First-principles data

SnCuMg (F-43m, No. 216) was studied in GGA-PBEsol, where its conventional cell volume (12 atoms) equals 233.3 Å³.
SnCa3Se4 (Cmmm, No. 65) was studied in TM, where its conventional cell volume equals 420.4 Å³, its number of atoms in the cell equals 16 and its volume per atom equals 26.27 Å³.
TlBaSb (P63mc, No. 186) was studied in r²SCAN, where its conventional cell volume equals 234.4 Å³ and its number of formula units Z equals 2.
monoclinic cobalt monogermanide was studied in LDA, where its conventional cell volume (Z = 8) equals 201.2 Å³ and its volume per atom equals 12.57 Å³.
Within r2SCAN+rVV10, Sr2PCl (R-3m) is found to have a conventional cell volume (hexagonal axes, 12 atoms) of 354.0 Å³ and a volume per atom of 29.50 Å³.
Ge4Sn4SeSTe6 (I4mm, No. 107) was studied in r²SCAN, where its conventional cell volume (32 atoms) equals 914.1 Å³ and its volume per atom equals 28.56 Å³.
Ti2SnBaO6 (I4mm, No. 107) was studied in MACE-MPA-0+D3(BJ) (machine-learned potential) (remark: doubtful: it relaxed to a cell whose proportions differ from the given one's by over 8%), where its conventional cell volume equals 280.4 Å³ and its number of formula units Z equals 2.
Within r²SCAN, WVB4 (Pmmm, No. 47) is found to have a conventional cell volume of 49.66 Å³, a number of atoms in the cell of 6 and a volume per atom of 8.277 Å³.